Computed values

Crystal; Symmetry; Case; Method; Result
NaCuAlF₆; P3̄1c, trigonal; -; r2SCAN; net magnetic moment μ 0.1 μB/atom
GaAl₃N₃P; Cm, monoclinic; -; r2SCAN; "a-axis length 5.636 angstrom; unit cell dimension b 3.254 angstrom; c 22.00 angstrom"
CrAlF6; R-3; -; HSE06; "calculated largest energy gap near the Fermi level 5.628 eV; calculated occupied-unoccupied gap 5.628 eV; largest atomic spin magnetic moment 2.584 μ_B"
In4Ga4SeTe7; Pm; neutral In-on-Ga antisite (site 2 of 4), 32-atom cell; LDA; "calculated largest energy gap near the Fermi level 0.267 eV; calculated occupied-unoccupied gap 0.267 eV"